First-principles data

Task: estimate the r2SCAN result for CoInSc4 [No. 71].
Answer: magnetic moment per formula unit 0.00 μB

Q: What does PBEsol give for Li3O9Ti4 [No. 12]?
A: The magnetic moment per formula unit is 0.00 μB.

Q: What does r2SCAN+rVV10 give for oxygen difluoride [No. 62]?
A: The magnetic moment per formula unit is 0.00 μB.

Task: estimate the r2SCAN result for lithium tetrahydridoberyllate [No. 227].
Answer: magnetic moment per formula unit 0.00 μB

Task: estimate the r2SCAN+rVV10 result for CeGeO4 [I41/amd].
Answer: magnetic moment per formula unit 0.00 μB

Task: estimate the PBEsol result for Cu6SiO8 [F-43m] (remark: another spin order may be lower).
Answer: magnetic moment per formula unit 5.0 μB

Task: estimate the N12 result for Co3Ni2Pd [No. 156] (remark: another spin order may be lower).
Answer: magnetic moment per formula unit 6.29 μB

Task: estimate the r2SCAN result for CdCu4O8Zn [No. 119].
Answer: magnetic moment per formula unit 0.00 μB

Task: estimate the r2SCAN result for GaLi4O6Rh [No. 5].
Answer: magnetic moment per formula unit 2.00 μB

Q: What does HSE06 give for Al2Co3Ir2Pt [No. 47] (remark: another spin order may be lower)?
A: The magnetic moment per formula unit is 7.01 μB.

Q: What does r2SCAN give for Be2Si2Zr [No. 164]?
A: The magnetic moment per formula unit is 0.00 μB.

Task: estimate the r2SCAN result for CrHf2Mn [No. 225] (remark: another spin order may be lower).
Answer: magnetic moment per formula unit 2.81 μB

Q: What does OFR2 give for CoIr3 [No. 139]?
A: The magnetic moment per formula unit is 1.68 μB.

Q: What does r2SCAN+D3(BJ) give for Cl2H4MnS2 [No. 12] (remark: another spin order may be lower)?
A: The magnetic moment per formula unit is 5.00 μB.

Task: estimate the r2SCAN result for 3C-SiC [F-43m].
Answer: magnetic moment per formula unit 0.00 μB

Task: estimate the MS2 result for Li5Sr2Pd5 [Pmmm].
Answer: magnetic moment per formula unit 0.00 μB

Q: What does HSE06 give for rubidium tetrachlorocuprate(II) [No. 64]?
A: The magnetic moment per formula unit is 1.00 μB.

Q: What does r2SCAN give for Al2Co8Mn4SiSn [No. 12] (remark: another spin order may be lower)?
A: The magnetic moment per formula unit is 18.20 μB.

Q: What does r2SCAN give for DyPdTl [P-62m] (remark: 4f moments left out)?
A: The magnetic moment per formula unit is 0.00 μB.

Task: estimate the r2SCAN+rVV10 result for Hf5Te2 [No. 139].
Answer: magnetic moment per formula unit 0.00 μB

Task: estimate the rev-vdW-DF2 result for Pr2NdSi4 [Immm] (remark: 4f moments left out).
Answer: magnetic moment per formula unit 0.00 μB

Task: estimate the PBE result for Co2FeSi [No. 225].
Answer: magnetic moment per formula unit 5.40 μB

Task: estimate the r2SCAN result for CaCu2Ga2 [No. 139].
Answer: magnetic moment per formula unit 0.00 μB

Task: estimate the r2SCAN result for Cu2KS4V [No. 40].
Answer: magnetic moment per formula unit 0.00 μB

Q: What does r2SCAN give for tetragonal As2BaNi2?
A: The magnetic moment per formula unit is 0.00 μB.

Task: estimate the r2SCAN result for nickel(II) hydride [No. 141].
Answer: magnetic moment per formula unit 0.00 μB

Task: estimate the r2SCAN result for Al3Hf2Ti [No. 194].
Answer: magnetic moment per formula unit 0.87 μB

Task: estimate the r2SCAN+D4 result for Lu2Te3 [Fddd].
Answer: magnetic moment per formula unit 0.00 μB

Q: What does r2SCAN give for Be2F7Sc [No. 12]?
A: The magnetic moment per formula unit is 0.00 μB.

Task: estimate the r2SCAN+rVV10 result for RbBF4 [F-43m].
Answer: magnetic moment per formula unit 0.00 μB

Q: What does r2SCAN+rVV10 give for Ba2Gd2O5 [No. 99]?
A: The magnetic moment per formula unit is 0.00 μB.

Q: What does r2SCAN give for HfNb2CrC4 [R3m] (remark: another spin order may be lower)?
A: The magnetic moment per formula unit is 2.32 μB.